{"formula": "ZrTiCo11", "sg": "Imm2, orthorhombic", "xc": "r²SCAN", "EFG tensor eigenvalue Vzz for Zr [×10²¹ V/m²]": -1.46, "asymmetry parameter of the electric field gradient at Zr": 0.26, "magnitude of the Zr quadrupole coupling constant [MHz]": 6.23, "maximum zirconium nuclear quadrupole resonance (NQR) frequency [MHz]": 1.85, "EFG tensor eigenvalue Vzz for Ti [×10²¹ V/m²]": -2.54, "asymmetry parameter of the electric field gradient at Ti": 0.56}
{"formula": "LaNdCu2O4", "sg": "P-3m1, trigonal", "xc": "r²SCAN", "electron effective mass for density of states calculations [m_e]": 2.3, "effective density of states in the conduction band at 300 K [cm⁻³]": 9e+19, "gap to the next-higher conduction band [eV]": 0.47, "effective hole mass [m_e]": 3.1, "density of states effective mass of holes [m_e]": 9.6, "effective density of states in the valence band at 300 K [cm⁻³]": 7.4e+20}
{"formula": "Ba2Zn2Bi2O", "sg": "P63/mmc, hexagonal", "case": "(10-11)-oriented surface, outermost layer a half-occupied layer of Ba, subsurface Bi", "xc": "r²SCAN+rVV10", "displacement of surface barium atoms away from the middle of the slab [angstrom]": 0.12}
{"formula": "Sr2NiHfS5", "sg": "Cmc21, orthorhombic", "xc": "r²SCAN", "EFG tensor eigenvalue Vzz for Ni [×10²¹ V/m²]": 7.74, "asymmetry parameter of the electric field gradient at Ni": 0.26, "magnitude of the Ni quadrupole coupling constant [MHz]": 30.3, "maximum nickel nuclear quadrupole resonance (NQR) frequency [MHz]": 15.3, "EFG tensor eigenvalue Vzz for Hf [×10²¹ V/m²]": -20.1, "asymmetry parameter of the electric field gradient at Hf": 0.51}
{"formula": "ramsdellite TiO2", "case": "-2.4% uniaxial deformation along [001]", "experimental value": "unstrained TiO2 (anatase, I41/amd): smallest direct gap = 3.5 eV", "xc": "SCAN0", "calculated lowest direct bandgap [eV]": 5.337}
{"formula": "Rb2VAs2", "sg": "Ibam", "xc": "r²SCAN+rVV10 shifted to the HSE06 gap", "refractive index for 589 nm light polarised parallel to the a-axis": 2.57, "refractive index along the b axis at 589 nm": 2.51, "real part of the refractive index for E ∥ c at 589 nm": 3.72}
{"formula": "Dy3O4F", "sg": "R-3m, rhombohedral", "xc": "r²SCAN", "heat of formation [eV per atom]": -4.0}
{"formula": "Mg2SeTe", "sg": "P3m1", "xc": "PBEsol", "lowest zone-centre optic mode frequency (negative when imaginary) [cm-1]": 45.34, "direction-averaged lattice contribution to the thermal conductivity at 300 K [W/mK]": 7.984, "300 K lattice thermal conductivity (LTC) transverse to the c axis [W/mK]": 8.480, "lattice thermal conductivity parallel to c (300 K) [W/mK]": 6.992, "average lattice thermal conductivity of the isotopically pure crystal at 300 K [W/mK]": 8.315}